{"formula": "monoclinic Ru₂NbP₁₂", "sg": "C2/c", "xc": "r²SCAN", "mean atomic volume [Å^3/atom]": 15.6}